Simulation summary

We ran r2SCAN meta-GGA on orthorhombic WAu$_5$ [Cmmm] and found that its cell volume V (Z = 2) is 206.6 Å³.
We ran r2SCAN meta-GGA on tetragonal PbMgSe$_2$ [P4/mmm] and found that its unit cell volume is 102.6 Å³ and its number of formula units Z is 1.
When zinc blende MgSe is calculated with r2SCAN meta-GGA, the unit cell volume (8 atoms) is 209.5 Å³.
We ran PBE+D3(BJ) on rhombohedral Ga$_2$TeSe [R3m] and found that its cell volume V (hexagonal axes, 12 atoms) is 324.9 Å³ and its volume per atom is 27.08 Å³.
We ran SevenNet-l3i5+D3(BJ) (machine-learned potential) on LiNa2SbI6 [P4/m] and found that its conventional cell volume (10 atoms) is 366.8 Å³.
We ran DFT (PBEsol) on Ga3AlN2As2 [Cm] and found that its cell volume is 258.7 Å³ and its number of formula units Z is 2.
We ran r2SCAN+U on tetragonal Rb$_2$NaUF$_8$ [I-4m2] and found that its unit cell volume is 419.0 Å³ and its number of formula units Z is 2.
We ran r2SCAN meta-GGA on rhombohedral SrSiH$_6$ [R-3m] and found that its unit cell volume (hexagonal axes, 24 atoms) is 233.9 Å³.
When tetragonal NaCuMgSnSe$_4$ [I-4] is calculated with vdW-DF-C09, the unit cell volume (16 atoms) is 433.1 Å³.
We ran vdW-DF2 on tetragonal Rb$_2$RuClBr$_5$ [I4mm] and found that its unit-cell volume (18 atoms) is 572.7 Å³ and its volume per atom is 31.82 Å³.
We ran r2SCAN meta-GGA on trigonal Zn$_3$In$_2$O$_4$ [P-3m1] and found that its cell volume (18 atoms) is 258.7 Å³ and its volume per atom is 14.37 Å³.
When tetragonal Li$_3$AgO$_3$ [P4$_2$/mnm] is calculated with LDA+U, the volume of the conventional unit cell is 284.2 Å³ and the number of atoms in the cell is 28.